Computed values

DFT-r2SCAN run on Pt₂TiGa in I4/mmm, #139 finished: absolute local spin moment on Ti including SOC = 0.45 Bohr magnetons, total ms (with SOC) = 0.83 μB per formula unit
r2SCAN+rVV10 run on MgGe2Br6 in C2/m finished: electron effective mass along b = 0.32 mₑ, electron effective mass me* at 25° to [101] = 0.41 mₑ, electron effective mass me* at 16° to [101̄] = 4.5 mₑ
DFT-r2SCAN run on Rb2UO4 in I4/mmm finished: hole effective mass mh* in the (001) plane = 3.3 mₑ, effective hole mass along the crystallographic c axis = 3.0 mₑ
r2SCAN+rVV10 run on Cs₃Zr₂P₅S₁₈ in Cc, #9 finished: dNN(P–S) = 1.96 Å, dNN(Zr–S) = 2.58 Å, dNN(Cs–S) = 3.50 Å
AM05 run on wurtzite CdS in P63mc finished: minimum optical phonon frequency ω_min at the Γ point (imaginary modes negative) = 46.82 cm-1
r2SCAN+rVV10 run on F4̄3m ZnS(110) with a Pm3̄m ScPd₃(110) overlayer (remark: this method failed a lab check: work of separation) finished: separation work = 2.06 J/m2
DFT-r2SCAN run on HfNi₄Ag in F4̄3m, #216 finished: unscreened intraband plasma energy = 3.76 eV, first (lowest) plasmon energy = 8.99 eV, plasmonic quality factor −ε1/ε2 at 633 nm = 0.59, solar absorptance of an opaque sample = 37 %, light transmittance τv of a 10 nm layer = 26 %, mean imaginary part of the interband dielectric function from 800 to 2500 nm = 57
PET-MAD-S 1.6+D3(BJ) (machine-learned potential) run on Mg₂Al₂S₃Te₂ in P3̄m1, #164, nanosheet, 1 monolayer finished: cleaving energy = 0.26 J/m2
r2SCAN+rVV10 run on Y6C2O in C2/m finished: density of states at the Fermi level = 0.55 per eV per atom
DFT-r2SCAN run on BaSi7P10 in P1 finished: total magnetic moment per atom = 0.00 μB per atom
r2SCAN+rVV10 run on P21/c La2SiO5(010) on Pnnm PtO2(110) finished: separation work = 1.58 J/m2, minimum distance across the interface d_min = 1.99 Å, interface dipole potential step ΔV = -2.23 eV
DFT-r2SCAN run on CdZnO₂ in Pna2₁, #33 finished: energy separation between the two highest valence bands = 0.00 eV
r2SCAN+rVV10 run on CsNbCl6 in C2/c finished: calculated Eg = 2.57 eV
DFT-r2SCAN run on TaW3 in Fm-3m, dilute Fe solute (remark: it replaces W; with a chemical potential of -0.03 eV for the replaced atom) finished: E_sol relative to the pure solute element = 0.97 eV
DD-PBE0 run on C₆H₁₂O₆Re₂S₂ in P1̄, #2, under an applied pressure of 8 GPa finished: calculated Eg = 2.67 eV
RPA@r2SCAN run on TiCr₃ in Immm, #71 finished: E_f = 0.03 eV/atom
r2SCAN+rVV10 run on CoSnSe3 in P21/m finished: free-carrier plasma frequency = 1.80 eV, rms band velocity at the Fermi level = 3.05 ×10⁵ m/s, figure of merit ρ0λ = 49.9 ×10⁻¹⁶ Ω m², minimum plasma frequency = 1.08 eV, maximum plasma energy ħω_p = 2.60 eV, ρ0λ along the best axis = 24.7 ×10⁻¹⁶ Ω m²
DFT-PBEsol run on BaCuBiAs in P4/nmm, #129, point defect V_Bi×, vs. pure elements, 32 atoms/cell (remark: doubtful) finished: E_form = 0.63 eV
DFT-r2SCAN run on CaPdP in I4₁md, #109 finished: maximum ρλ over the transport axes = 23.6 ×10⁻¹⁶ Ω m²
GW (G₀W₀@r2SCAN) run on γ-Ni₂SiO₄ finished: calculated Eg = 5.24 eV
PET-MAD-S 1.6 (machine-learned potential) run on SbGa3P4 in P3m1 finished: minimum optical phonon frequency ω_min at the Γ point (imaginary modes negative) = 32.14 cm-1
DFT-r2SCAN run on KCa₂IO₆ in Pmn2₁, #31 finished: magnitude of e²qQ/h at the Ca site = 2.27 MHz, frequency of the uppermost Ca NQR line = 0.462 MHz, I-site Vzz = -1.78 ×10²¹ V/m², electric field gradient asymmetry η at the iodine nucleus = 0.28, magnitude of e²qQ/h at the I site = 29.6 MHz, frequency of the uppermost I NQR line = 8.74 MHz
DFT-r2SCAN run on Ca3UO6 in P21/c finished: incompressibility = 113 GPa
r2SCAN and r2SCAN+rVV10 run on RbLuS₂ in R3̄m, #166 finished: ωLO,max = 301 cm-1